Computed values

amorphous Si–Y–Al–O (23.3 at.% Si, 9.2 at.% Y, 2.8 at.% Al and 64.7 at.% O) by r2SCAN meta-GGA (remark: a learned potential made the glass) => per-atom formation energy -3.148 eV atom⁻¹
amorphous Al65Si35 oxide by r2SCAN meta-GGA (remark: a learned potential made the glass) => per-atom formation energy -3.024 eV atom⁻¹
amorphous Si48Sr40Ta12 oxynitride with 14% N by r2SCAN meta-GGA (remark: a learned potential made the glass) => per-atom formation energy -2.830 eV atom⁻¹
amorphous GeSe (atomic ratio Ge:Se = 32:68) by r²SCAN+D3 (remark: a learned potential made the glass) => per-atom formation energy -0.175 eV atom⁻¹
amorphous SbTeSe (atomic ratio Sb:Te:Se = 16:43.7:40.3) by r²SCAN+D3 (remark: a learned potential made the glass) => per-atom formation energy -0.002 eV atom⁻¹
amorphous SiAsSeS (atomic ratio Si:As:Se:S = 10:46:22.4:21.6) by r²SCAN+D3 (remark: a learned potential made the glass) => per-atom formation energy -0.139 eV atom⁻¹
amorphous Si42Al38Y20 oxide by r2SCAN meta-GGA (remark: a learned potential made the glass) => per-atom formation energy -3.164 eV atom⁻¹
amorphous Si41Al33Ta26 oxynitride with 7% N by r2SCAN meta-GGA (remark: a learned potential made the glass) => per-atom formation energy -2.811 eV atom⁻¹